Simulation summary

Within r²SCAN+U, Ba2InWO6 in #139 is found to have a Pugh ratio (K/G) of 1.99, a longitudinal speed of sound of 5.80 km s⁻¹, a vt of 3.18 km s⁻¹, a vm of 3.55 km s⁻¹, a characteristic Debye temperature Θ of 436 K and a minimum lattice thermal conductivity of 1.2 W m⁻¹ K⁻¹.
Ta3WSi2 in #42 was studied in TM, where its formation enthalpy equals -0.57 eV/atom.